## trigonal BaCa$_{2}$Bi$_{2}$ [P$\bar{3}$m1, no. 164]
r2SCAN + spin-orbit coupling results
remark: The undoped crystal's own electrons and holes change the coefficient by 10 μV/K or more up to 10¹⁸ per cm³ at 900 K, and the second set's often at heavier doping and lower temperature too. Those values hang on the gap, and on giving electrons and holes the same relaxation time. r2SCAN usually makes a gap too narrow. HSE06 gives these bands a gap of 1.18 eV
S (undoped, τ ∝ 1/DOS, 600 K): -281 μV/K
S (undoped, τ ∝ 1/DOS, 900 K): -387 μV/K

## SnS [Cmcm]
r2SCAN + spin-orbit coupling results
remark: The undoped crystal's own electrons and holes change the coefficient by 10 μV/K or more up to 10¹⁹ per cm³ at 900 K, and the second set's often at heavier doping and lower temperature too. Those values hang on the gap, and on giving electrons and holes the same relaxation time. r2SCAN usually makes a gap too narrow. HSE06 gives these bands a gap of 1.31 eV
S (undoped, τ ∝ 1/DOS, 600 K): -708 μV/K
S (undoped, τ ∝ 1/DOS, 900 K): -478 μV/K

## TmNiSb [F-43m]
DFT-HSE06 results
S (undoped, τ ∝ 1/DOS, 300 K): 608 μV/K
S (undoped, τ ∝ 1/DOS, 600 K): 313 μV/K
S (undoped, τ ∝ 1/DOS, 900 K): 212 μV/K

## tetragonal Al$_{2}$SiTe [I$\bar{4}$2d, no. 122]
HSE06 + spin-orbit coupling results
S (undoped, τ ∝ 1/DOS, 900 K): -91 μV/K

## monoclinic As$_{5}$Te$_{7}$I [Cm, no. 8]
HSE06 + spin-orbit coupling results
S (undoped, τ ∝ 1/DOS, 300 K): -830 μV/K
S (undoped, τ ∝ 1/DOS, 600 K): -439 μV/K
S (undoped, τ ∝ 1/DOS, 900 K): -307 μV/K

## AuRhS2 [R-3m]
r2SCAN + spin-orbit coupling results
remark: The undoped crystal's own electrons and holes change the coefficient by 10 μV/K or more up to 10¹⁸ per cm³ at 600 K and up to 10¹⁹ at 900 K, and the second set's often at heavier doping and lower temperature too. Those values, of which some even have their sign reversed, hang on the gap, and on giving electrons and holes the same relaxation time. r2SCAN usually makes a gap too narrow. HSE06 gives these bands a gap of 1.53 eV
S (undoped, τ ∝ 1/DOS, 600 K): -693 μV/K
S (undoped, τ ∝ 1/DOS, 900 K): -464 μV/K

## orthorhombic SrCuScTe$_{2}$S [Cmcm, no. 63]
r2SCAN + spin-orbit coupling results
remark: The undoped crystal's own electrons and holes change the coefficient by 10 μV/K or more up to 10¹⁸ per cm³ at 600 K and up to 10¹⁹ at 900 K, and the second set's often at heavier doping and lower temperature too. Those values hang on the gap, and on giving electrons and holes the same relaxation time. r2SCAN usually makes a gap too narrow. HSE06 gives these bands a gap of 0.90 eV
S (undoped, τ ∝ 1/DOS, 300 K): 160 μV/K
S (undoped, τ ∝ 1/DOS, 600 K): 20 μV/K
S (undoped, τ ∝ 1/DOS, 900 K): -14 μV/K

## PtSnSe4 [P2/m]
r2SCAN + spin-orbit coupling results
remark: The undoped crystal's own electrons and holes change the coefficient by 10 μV/K or more up to 10¹⁸ per cm³ at 600 K and up to 10¹⁹ at 900 K, and the second set's often at heavier doping and lower temperature too. Those values hang on the gap, and on giving electrons and holes the same relaxation time. r2SCAN usually makes a gap too narrow. HSE06 gives these bands a gap of 0.86 eV
S (undoped, τ ∝ 1/DOS, 300 K): 727 μV/K
S (undoped, τ ∝ 1/DOS, 600 K): 388 μV/K
S (undoped, τ ∝ 1/DOS, 900 K): 252 μV/K

## monoclinic RhSbP [P2$_{1}$/c, no. 14]
HSE06 + spin-orbit coupling results
S (undoped, τ ∝ 1/DOS, 600 K): 440 μV/K
S (undoped, τ ∝ 1/DOS, 900 K): 304 μV/K

## CaLaON [P4/mmm]
HSE06 + spin-orbit coupling results
S (undoped, τ ∝ 1/DOS, 600 K): -496 μV/K
S (undoped, τ ∝ 1/DOS, 900 K): -386 μV/K

## hexagonal TmCuSn [P6$_{3}$/mmc, no. 194]
r2SCAN + spin-orbit coupling results
remark: The undoped crystal's own electrons and holes change the coefficient by 10 μV/K or more up to 10²¹ per cm³ at 300 K, up to 10²¹ at 600 K and up to 10²¹ at 900 K, and the second set's often at heavier doping and lower temperature too. Those values, of which some even have their sign reversed, hang on the overlap, and on giving electrons and holes the same relaxation time. r2SCAN can close a real gap. In the DFT code and without spin-orbit coupling, HSE06 gives these bands no gap
S (undoped, τ ∝ 1/DOS, 300 K): 5 μV/K
S (undoped, τ ∝ 1/DOS, 600 K): 8 μV/K
S (undoped, τ ∝ 1/DOS, 900 K): 9 μV/K

## monoclinic Sn$_{3}$Se$_{2}$S$_{2}$ [C2/m, no. 12]
r2SCAN + spin-orbit coupling results
remark: The undoped crystal's own electrons and holes change the coefficient by 10 μV/K or more up to 10¹⁸ per cm³ at 600 K and up to 10¹⁹ at 900 K, and the second set's often at heavier doping and lower temperature too. Those values, of which some even have their sign reversed, hang on the gap, and on giving electrons and holes the same relaxation time. r2SCAN usually makes a gap too narrow. HSE06 gives these bands a gap of 0.94 eV
S (undoped, τ ∝ 1/DOS, 300 K): -905 μV/K
S (undoped, τ ∝ 1/DOS, 600 K): -492 μV/K
S (undoped, τ ∝ 1/DOS, 900 K): -350 μV/K

## rhombohedral Bi$_{2}$Se$_{2}$S [R3m, no. 160]
HSE06 + spin-orbit coupling results
S (undoped, τ ∝ 1/DOS, 300 K): -540 μV/K
S (undoped, τ ∝ 1/DOS, 600 K): -331 μV/K
S (undoped, τ ∝ 1/DOS, 900 K): -229 μV/K

## rhombohedral GeP$_{2}$Se$_{6}$ [R3, no. 146]
HSE06 + spin-orbit coupling results
S (undoped, τ ∝ 1/DOS, 600 K): -796 μV/K
S (undoped, τ ∝ 1/DOS, 900 K): -516 μV/K

## triclinic Y$_{3}$CuO$_{6}$ [P$\bar{1}$, no. 2]
r2SCAN + spin-orbit coupling results
remark: The undoped crystal's own electrons and holes change the coefficient by 10 μV/K or more up to 10¹⁸ per cm³ at 900 K, and the second set's often at heavier doping and lower temperature too. Those values hang on the gap, and on giving electrons and holes the same relaxation time. r2SCAN usually makes a gap too narrow. HSE06 gives these bands a gap of 2.26 eV
S (undoped, τ ∝ 1/DOS, 600 K): -113 μV/K
S (undoped, τ ∝ 1/DOS, 900 K): -78 μV/K

## Ag2HgSiSe3S [Cm]
r2SCAN + spin-orbit coupling results
remark: The undoped crystal's own electrons and holes change the coefficient by 10 μV/K or more up to 10¹⁸ per cm³ at 600 K and up to 10¹⁹ at 900 K, and the second set's often at heavier doping and lower temperature too. Those values, of which some even have their sign reversed, hang on the gap, and on giving electrons and holes the same relaxation time. r2SCAN usually makes a gap too narrow. HSE06 gives these bands a gap of 1.21 eV
S (undoped, τ ∝ 1/DOS, 600 K): -550 μV/K
S (undoped, τ ∝ 1/DOS, 900 K): -364 μV/K